Task: estimate the r²SCAN+rVV10 result for K3PaSn2S6 [C2/m].
Answer: energy above hull 0.0 meV/atom, cohesive energy 4.26 eV/atom, density 4.03 g/cm³ and formation energy with spin-orbit coupling -1.345 eV/atom

Task: estimate the r²SCAN+rVV10 result for PaRhTe₂ [P2₁/m].
Answer: energy above hull 33 meV/atom, cohesive energy 5.30 eV/atom, density 8.43 g/cm³ and formation energy with spin-orbit coupling -0.888 eV/atom

Task: estimate the r2SCAN meta-GGA result for ZnCdMg₂S₄ [I4̄2m].
Answer: energy above hull 22 meV/atom, cohesive energy 3.49 eV/atom and density 3.28 g/cm³

Task: estimate the r²SCAN+rVV10 result for C₁₀H₂₁NO₇ [P2₁].
Answer: energy above hull 155 meV/atom, cohesive energy 4.36 eV/atom and density 1.45 g/cm³

Q: What does r2SCAN meta-GGA give for PaK₃Si₂O₈ [P3̄m1]?
A: The energy above hull is 39 meV/atom, the cohesive energy is 5.85 eV/atom, the density is 3.91 g/cm³ and the formation energy with spin-orbit coupling is -2.933 eV/atom.

Task: estimate the r²SCAN+U result for CrNiMg₁₄O₁₆ [Pmmm].
Answer: energy above hull 56 meV/atom and density 3.92 g/cm³

Q: What does r2SCAN meta-GGA give for BaCd2F6 [P-31m]?
A: The energy above hull is 64 meV/atom, the cohesive energy is 4.04 eV/atom and the density is 4.82 g/cm³.

Task: estimate the r2SCAN meta-GGA result for LaSe₂H₂Cl [P2₁/m].
Answer: energy above hull 12 meV/atom, cohesive energy 3.78 eV/atom and density 4.28 g/cm³

Task: estimate the r2SCAN meta-GGA result for Y4Hf3O12 [P-1].
Answer: energy above hull 10 meV/atom, cohesive energy 7.53 eV/atom, density 7.26 g/cm³ and formation energy with spin-orbit coupling -3.863 eV/atom

Task: estimate the r²SCAN+U+rVV10 result for MnF4 [P21/c].
Answer: energy above hull 17 meV/atom and density 3.72 g/cm³

Task: estimate the r²SCAN+rVV10 result for GdNb6Cl18 [R-3].
Answer: energy above hull 7 meV/atom, cohesive energy 4.53 eV/atom and density 3.57 g/cm³

Task: estimate the r²SCAN+U result for VKP₄O₁₂ [C2/m].
Answer: energy above hull 0.0 meV/atom and density 2.53 g/cm³